Calculations on Ta3Mo deposited on a-SiO2 with r2SCAN with HSE06 band edges (remark: a learned potential made the glass; doubtful) yield a Schottky barrier Φp of 5.26 eV.
Calculations on CdPt on amorphous Al2O3 with r2SCAN with HSE06 band edges (remark: a learned potential made the glass; doubtful) yield a Schottky barrier Φp of 3.935 eV.
With r2SCAN with HSE06 band edges, we obtain for largely disordered Mg deposited on a-HfSiO4, with 7 interfacial O atoms per nm² (remark: a learned potential made the glass; doubtful) a Schottky barrier Φp of 4.897 eV.
Calculations on TlF(100) with a Ni3Sn4(100) overlayer with r2SCAN+rVV10 with HSE06 band edges (remark: this method failed a lab check: a barrier's change between two metals on one substrate) yield a Schottky barrier Φp of 2.94 eV.
Calculations on amorphous Sr0.5Ti0.5O0.91N0.39 on GaN with r2SCAN with hybrid band edges (remark: a learned potential made the glass) yield a valence band offset (VBO, barrier for holes from GaN into Sr0.5Ti0.5O0.91N0.39) of -0.276 eV.
Calculations on PbI2 monolayer on a Pt(111) electrode with r2SCAN+rVV10 with HSE06 band edges (remark: this method failed a lab check: a barrier's change between two contacts, against spectra) yield a Schottky barrier Φp of 2.05 eV.
With r2SCAN with hybrid band edges, we obtain for amorphous Zr0.8La0.2O1.9 on GaN (remark: a learned potential made the glass) a valence band offset (VBO, barrier for holes from GaN into Zr0.8La0.2O1.9) of 1.166 eV.
With r2SCAN+rVV10 with HSE06 band edges, we obtain for Bi2Se3(0001) with a Nb4N5(100) overlayer (remark: this method failed a lab check: a barrier's change between two metals on one substrate) a Schottky barrier Φp of 0.67 eV.
With r2SCAN with HSE06 band edges, we obtain for crystalline V3TaN4 deposited on a-ZrO2 (remark: a learned potential made the glass; doubtful) a Schottky barrier Φp of 4.197 eV.
Calculations on amorphous Ge0.9Sm0.1O1.95 on GaN with r2SCAN with hybrid band edges (remark: a learned potential made the glass; 4f levels left out) yield a valence band offset (VBO, barrier for holes from GaN into Ge0.9Sm0.1O1.95) of 2.11 eV.
With r2SCAN with HSE06 band edges, we obtain for crystalline MoRu deposited on a-Al2O3 (remark: a learned potential made the glass; doubtful) a Schottky barrier Φp of 4.248 eV.
Calculations on crystalline Mo3Ti deposited on a-Al2O3, with 2 interfacial O atoms per nm² with r2SCAN with HSE06 band edges (remark: a learned potential made the glass; doubtful) yield a Schottky barrier Φp of 4.234 eV.
With r2SCAN with HSE06 band edges, we obtain for Cr3Si deposited on a-ZrO2 (remark: a learned potential made the glass; doubtful) a Schottky barrier Φp of 3.81 eV.
Calculations on Bi2Se3(0001) with a Ru2Si(100) overlayer with r2SCAN+rVV10 with HSE06 band edges (remark: this method failed a lab check: a barrier's change between two metals on one substrate) yield a Schottky barrier Φp of 0.965 eV.
Calculations on a-Sc0.6Ta0.4O1.9 on 4H-SiC with r2SCAN with hybrid band edges (remark: a learned potential made the glass) yield a valence band offset (VBO, barrier for holes from 4H-SiC into Sc0.6Ta0.4O1.9) of 2.059 eV.
With r2SCAN with HSE06 band edges, we obtain for largely disordered NiTa deposited on a-HfO2, with 2 interfacial O atoms per nm² (remark: a learned potential made the glass; doubtful) a Schottky barrier Φp of 4.012 eV.
With r2SCAN with HSE06 band edges, we obtain for largely disordered AuCa deposited on a-Al2O3, with 2 interfacial O atoms per nm² (remark: a learned potential made the glass; doubtful) a Schottky barrier Φp of 4.931 eV.
With r2SCAN with hybrid band edges, we obtain for a-SrTiO3 on 4H-SiC (remark: a learned potential made the glass) a valence band offset (VBO, barrier for holes from 4H-SiC into SrTiO3) of 2.59 eV.
Calculations on crystalline ScTiN2 deposited on a-Al2O3, with 2 interfacial O atoms per nm² with r2SCAN with HSE06 band edges (remark: a learned potential made the glass; doubtful) yield a Schottky barrier Φp of 4.041 eV.
Calculations on largely disordered Sr3Rh deposited on a-HfO2, with 7 interfacial O atoms per nm² with r2SCAN with HSE06 band edges (remark: a learned potential made the glass; doubtful) yield a Schottky barrier Φp of 4.621 eV.
With r2SCAN with HSE06 band edges, we obtain for CuNi deposited on a-SiO2 (remark: a learned potential made the glass; doubtful) a Schottky barrier Φp of 5.054 eV.
With r2SCAN with HSE06 band edges, we obtain for MnV on amorphous HfO2 (remark: a learned potential made the glass; doubtful) a Schottky barrier Φp of 4.03 eV.
Calculations on Sb3Hf deposited on a-ZrO2 with r2SCAN with HSE06 band edges (remark: a learned potential made the glass; doubtful) yield a Schottky barrier Φp of 3.75 eV.
Calculations on crystalline Y deposited on a-HfO2 with r2SCAN with HSE06 band edges (remark: a learned potential made the glass; doubtful) yield a Schottky barrier Φp of 4.582 eV.